Calculations on AuRhGeS₄ in Imma, orthorhombic (-0.75% biaxial strain in the (100) plane) with HSE yield a volume of 18 Å³ per atom. With r2SCAN+D3(BJ), we obtain for SbGa₃Se₆ in P2₁/m, monoclinic a volume of 25 Å³ per atom.